First-principles data

Q: What does r2SCAN give for the lanthanum rhodium silicide LaRhSi (#62)?
A: The unscreened plasma energy of the conduction electrons is 1.55 eV, the lowest unscreened intraband plasma energy over electric-field directions is 1.50 eV, the energy of the lowest-lying plasmon is 14.77 eV, the solar absorptance at zero transmittance is 48 %, the luminous transmittance of a 10 nm thick film is 23 % and the spectral width of the hyperbolic regime is 0.00 eV.

Task: estimate the r2SCAN result for intermetallic YRh7 (#225).
Answer: unscreened plasma energy of the conduction electrons 6.73 eV, energy of the lowest-lying plasmon 10.08 eV, plasmonic figure of merit −ε′/ε″ at 633 nm 1.1, solar absorptance at zero transmittance 20 %, luminous transmittance of a 10 nm thick film 17 % and average interband dielectric loss factor ε″ over the 800–2500 nm band 82

Q: What does r2SCAN give for intermetallic Ag5Al2 (#2)?
A: The unscreened plasma energy of the conduction electrons is 7.62 eV, the lowest unscreened intraband plasma energy over electric-field directions is 7.42 eV, the plasmonic figure of merit −ε′/ε″ at 633 nm is 0.88, the solar absorptance at zero transmittance is 23 %, the luminous transmittance of a 10 nm thick film is 29 % and the spectral width of the hyperbolic regime is 0.00 eV.

Task: estimate the r2SCAN result for intermetallic Ba2PdPt4Sn3 (#115).
Answer: unscreened plasma energy of the conduction electrons 4.15 eV, lowest unscreened intraband plasma energy over electric-field directions 2.65 eV, energy of the lowest-lying plasmon 11.56 eV, plasmonic figure of merit −ε′/ε″ at 633 nm 0.14, solar absorptance at zero transmittance 41 % and luminous transmittance of a 10 nm thick film 34 %

Q: What does r2SCAN give for intermetallic Ag2Au3Zn2 (#12)?
A: The unscreened plasma energy of the conduction electrons is 7.92 eV, the lowest unscreened intraband plasma energy over electric-field directions is 7.28 eV, the plasmonic figure of merit −ε′/ε″ at 633 nm is 2.7, the solar absorptance at zero transmittance is 18 %, the luminous transmittance of a 10 nm thick film is 40 % and the spectral width of the hyperbolic regime is 0.00 eV.

Task: estimate the r2SCAN result for the zirconium aluminum carbide Zr4Al3C6 (#194).
Answer: unscreened plasma energy of the conduction electrons 3.17 eV, lowest unscreened intraband plasma energy over electric-field directions 0.42 eV, energy of the lowest-lying plasmon 0.87 eV, interband transition threshold 0.88 eV, spectral width of the transmission window above the plasmon 0.01 eV and solar absorptance at zero transmittance 59 %

Task: estimate the r2SCAN result for the sodium hafnium rhenium oxide Na2HfReO6 (#87).
Answer: unscreened plasma energy of the conduction electrons 3.37 eV, lowest unscreened intraband plasma energy over electric-field directions 3.29 eV, energy of the lowest-lying plasmon 1.53 eV, spectral width of the transmission window above the plasmon 1.64 eV, solar absorptance at zero transmittance 62 % and luminous transmittance of a 10 nm thick film 97 %

Q: What does r2SCAN give for intermetallic Y2CuZn (#225)?
A: The unscreened plasma energy of the conduction electrons is 4.43 eV, the energy of the lowest-lying plasmon is 12.26 eV, the plasmonic figure of merit −ε′/ε″ at 633 nm is 0.08, the solar absorptance at zero transmittance is 45 %, the luminous transmittance of a 10 nm thick film is 38 % and the average interband dielectric loss factor ε″ over the 800–2500 nm band is 25.

Task: estimate the r2SCAN result for the strontium zinc gallium silicide SrZnGa2Si (#44).
Answer: unscreened plasma energy of the conduction electrons 4.30 eV, lowest unscreened intraband plasma energy over electric-field directions 3.06 eV, energy of the lowest-lying plasmon 13.22 eV, solar absorptance at zero transmittance 43 %, luminous transmittance of a 10 nm thick film 17 % and spectral width of the hyperbolic regime 0.45 eV

Q: What does r2SCAN give for intermetallic TmPt2Sn (#194)?
A: The unscreened plasma energy of the conduction electrons is 4.84 eV, the lowest unscreened intraband plasma energy over electric-field directions is 3.17 eV, the energy of the lowest-lying plasmon is 13.76 eV, the plasmonic figure of merit −ε′/ε″ at 633 nm is 0.33, the solar absorptance at zero transmittance is 43 % and the luminous transmittance of a 10 nm thick film is 42 %.

Q: What does r2SCAN give for intermetallic YRh4Zn3 (#123)?
A: The unscreened plasma energy of the conduction electrons is 4.87 eV, the lowest unscreened intraband plasma energy over electric-field directions is 4.67 eV, the energy of the lowest-lying plasmon is 13.05 eV, the solar absorptance at zero transmittance is 42 %, the luminous transmittance of a 10 nm thick film is 25 % and the spectral width of the hyperbolic regime is 0.00 eV.

Task: estimate the r2SCAN result for intermetallic MoPd2Pt (#139).
Answer: unscreened plasma energy of the conduction electrons 5.32 eV, lowest unscreened intraband plasma energy over electric-field directions 3.34 eV, solar absorptance at zero transmittance 32 %, luminous transmittance of a 10 nm thick film 8 %, spectral width of the hyperbolic regime 0.00 eV and average interband dielectric loss factor ε″ over the 800–2500 nm band 48

Task: estimate the r2SCAN result for intermetallic ScMgPt2Ga4 (#38).
Answer: unscreened plasma energy of the conduction electrons 4.88 eV, lowest unscreened intraband plasma energy over electric-field directions 4.43 eV, energy of the lowest-lying plasmon 14.95 eV, plasmonic figure of merit −ε′/ε″ at 633 nm 0.01, solar absorptance at zero transmittance 39 % and luminous transmittance of a 10 nm thick film 22 %

Q: What does r2SCAN give for intermetallic Ba2Ag3InAl4 (#115)?
A: The unscreened plasma energy of the conduction electrons is 4.15 eV, the lowest unscreened intraband plasma energy over electric-field directions is 2.90 eV, the energy of the lowest-lying plasmon is 10.90 eV, the plasmonic figure of merit −ε′/ε″ at 633 nm is 0.45, the solar absorptance at zero transmittance is 37 % and the luminous transmittance of a 10 nm thick film is 33 %.

Task: estimate the r2SCAN result for intermetallic BaCu3 (#166).
Answer: unscreened plasma energy of the conduction electrons 4.17 eV, lowest unscreened intraband plasma energy over electric-field directions 2.31 eV, energy of the lowest-lying plasmon 6.92 eV, plasmonic figure of merit −ε′/ε″ at 633 nm 0.75, solar absorptance at zero transmittance 39 % and luminous transmittance of a 10 nm thick film 42 %

Q: What does r2SCAN+rVV10 give for Nb2IrTe6 (C2/m)?
A: The unscreened plasma energy of the conduction electrons is 2.76 eV, the lowest unscreened intraband plasma energy over electric-field directions is 1.55 eV, the energy of the lowest-lying plasmon is 18.59 eV, the solar absorptance at zero transmittance is 55 %, the luminous transmittance of a 10 nm thick film is 42 % and the spectral width of the hyperbolic regime is 0.00 eV.

Task: estimate the r2SCAN result for intermetallic MoRh6Zn (#123).
Answer: unscreened plasma energy of the conduction electrons 4.92 eV, lowest unscreened intraband plasma energy over electric-field directions 4.08 eV, energy of the lowest-lying plasmon 22.43 eV, plasmonic figure of merit −ε′/ε″ at 633 nm 0.14, solar absorptance at zero transmittance 28 % and luminous transmittance of a 10 nm thick film 7 %

Q: What does r2SCAN give for intermetallic Ba3AgGa2 (#65)?
A: The unscreened plasma energy of the conduction electrons is 3.63 eV, the lowest unscreened intraband plasma energy over electric-field directions is 2.75 eV, the energy of the lowest-lying plasmon is 9.01 eV, the plasmonic figure of merit −ε′/ε″ at 633 nm is 0.68, the solar absorptance at zero transmittance is 38 % and the luminous transmittance of a 10 nm thick film is 38 %.

Q: What does r2SCAN give for Hf4GeP (#124)?
A: The unscreened plasma energy of the conduction electrons is 3.79 eV, the lowest unscreened intraband plasma energy over electric-field directions is 2.24 eV, the energy of the lowest-lying plasmon is 18.97 eV, the solar absorptance at zero transmittance is 46 %, the luminous transmittance of a 10 nm thick film is 24 % and the spectral width of the hyperbolic regime is 0.00 eV.

Task: estimate the r2SCAN result for the rhodium manganese silicide Rh2MnSi (#123).
Answer: unscreened plasma energy of the conduction electrons 3.34 eV, lowest unscreened intraband plasma energy over electric-field directions 3.26 eV, energy of the lowest-lying plasmon 19.92 eV, solar absorptance at zero transmittance 44 %, luminous transmittance of a 10 nm thick film 19 % and spectral width of the hyperbolic regime 0.00 eV

Q: What does r2SCAN give for Sr2YRh4Sb3 (P-4m2)?
A: The unscreened plasma energy of the conduction electrons is 2.63 eV, the lowest unscreened intraband plasma energy over electric-field directions is 2.58 eV, the energy of the lowest-lying plasmon is 13.78 eV, the solar absorptance at zero transmittance is 51 %, the luminous transmittance of a 10 nm thick film is 35 % and the spectral width of the hyperbolic regime is 0.00 eV.

Task: estimate the r2SCAN result for the copper palladium oxide Cu3Pd4O12 (#204).
Answer: unscreened plasma energy of the conduction electrons 2.25 eV, energy of the lowest-lying plasmon 7.42 eV, solar absorptance at zero transmittance 61 %, luminous transmittance of a 10 nm thick film 37 % and average interband dielectric loss factor ε″ over the 800–2500 nm band 9.3

Task: estimate the r2SCAN result for Nb3PTe3 (#176).
Answer: unscreened plasma energy of the conduction electrons 1.86 eV, lowest unscreened intraband plasma energy over electric-field directions 1.50 eV, energy of the lowest-lying plasmon 18.80 eV, solar absorptance at zero transmittance 53 %, luminous transmittance of a 10 nm thick film 34 % and spectral width of the hyperbolic regime 0.00 eV

Task: estimate the r2SCAN+rVV10 result for Ag4SiTe5 (#79).
Answer: unscreened plasma energy of the conduction electrons 3.69 eV, lowest unscreened intraband plasma energy over electric-field directions 3.37 eV, energy of the lowest-lying plasmon 14.91 eV, solar absorptance at zero transmittance 47 %, luminous transmittance of a 10 nm thick film 46 % and spectral width of the hyperbolic regime 0.00 eV